First-principles data

At the HSE06 level, orthorhombic CoTeS (Pmn2_1, no. 31) (remark: doubtful: it includes the strain energy of another functional's geometry) shows an enthalpy of formation of -0.4 eV/atom.
At the RPA@PBEsol level, inverse Heusler Ti2FeGa (F-43m) (remark: doubtful: it includes the strain energy of another functional's geometry) shows an enthalpy of formation of -0.2 eV/atom.
At the rev-vdW-DF2 level, trigonal TiNbSnS6 (P-31c, no. 163) shows an enthalpy of formation of -1.0 eV/atom.
At the LDA level, monoclinic ordered GaP0.5Sb0.25As0.25 (Cm, no. 8) (1/1 superlattice) shows an enthalpy of formation of -0.3 eV/atom.